With DFT-r2SCAN, we obtain for BaIr3Zn2 (P6/mmm) an E_form of -0.24 eV atom⁻¹.